- CaNiO2 (P4/mmm, #123): GGA-PBEsol unit cell volume 44.57 Å³, number of atoms in the cell 4, volume per atom 11.14 Å³
- TiNb3Ru8 (P-4m2): MACE-MPA-0 (machine-learned potential) unit cell volume 186.0 Å³, number of formula units Z 1, volume per atom 15.50 Å³
- CuPt-ordered AlAs2Ga: DFT-LDA conventional cell volume (hexagonal axes) 267.3 Å³, number of atoms in the cell 12
- Ga2Hf3 (P4/mbm, #127): MS-B86bl unit cell volume 189.8 Å³, number of atoms in the cell 10
- CaF2-type cobalt disilicide: GGA-PBEsol volume of the conventional unit cell (Z = 4) 151.0 Å³
- AuGeTe (P213, #198): r2SCAN+rVV10 unit cell volume (12 atoms) 278.4 Å³
- S5SnTeZr2 (P1, #1): r2SCAN+D3(BJ) unit cell volume (9 atoms) 225.8 Å³
- Ba4LaO5 (I4, #79): r2SCAN+rVV10 unit cell volume 399.4 Å³, number of formula units Z 2, volume per atom 19.97 Å³
- germanium ditelluride (GeTe2) (Pbcn, #60): N12 cell volume (Z = 4) 350.1 Å³
- Co6Cu5Ga (Cmmm, #65): HSEsol (remark: doubtful: it relaxed to a cell whose proportions differ from the given one's by over 8%) unit cell volume 280.5 Å³, number of atoms in the cell 24
- Tm2RuSn2 (C2/m): r2SCAN+rVV10 volume of the unit cell (Z = 4) 459.4 Å³
- C2Nb3Sn2 (R-3m, #166): GGA-PBEsol unit cell volume (hexagonal axes, 21 atoms) 321.1 Å³, volume per atom 15.29 Å³
- beta-antimony(III,V) oxide (C2/c, #15): GGA-PBEsol unit cell volume 306.2 Å³, number of atoms in the cell 24
- GeNi2Si3Ti2 (Pm, #6): SevenNet-l3i5 (machine-learned potential) (remark: doubtful: it relaxed to a cell whose proportions differ from the given one's by over 8%) volume of the unit cell 114.6 Å³, number of atoms in the cell 8
- La2O11Te4 (C2/c, #15): r2SCAN meta-GGA volume of the conventional unit cell (Z = 4) 1092 Å³
- RbCs2TeF (P4/mmm): SevenNet-0 (machine-learned potential) cell volume 196.3 Å³, number of atoms in the cell 5, volume per atom 39.26 Å³
- AlN2Sc (R-3m, #166): MACE-MPA-0 (machine-learned potential) unit cell volume (hexagonal axes, 24 atoms) 240.7 Å³
- CN4Ti4V (R3m, #160): GFN1-xTB (tight binding) cell volume (hexagonal axes) 263.6 Å³, number of atoms in the cell 30, volume per atom 8.785 Å³
- CaLa9Sn2 (P4/mmm, #123): r2SCAN meta-GGA unit cell volume 413.0 Å³, number of formula units Z 1
- Ba2PbSn3Te6 (Cm, #8): GGA-PBEsol unit-cell volume 841.8 Å³, number of atoms in the cell 24, volume per atom 35.08 Å³
- ScSi2Yb (Amm2, #38): GGA-PBE conventional cell volume 164.0 Å³, number of formula units Z 2
- Si2TiWZr (Cmmm, #65): r2SCAN meta-GGA unit cell volume (Z = 4) 318.2 Å³
- BiO4Y (P2/c, #13): r2SCAN meta-GGA unit-cell volume 157.8 Å³, number of formula units Z 2
- LaHfAs2 (R-3m): optB88-vdW volume of the conventional unit cell (hexagonal axes, 12 atoms) 288.7 Å³